DFT results

Ba3PbN (space group P63/mmc) | r²SCAN | shear modulus of elasticity 6 GPa | Young's modulus E 18 GPa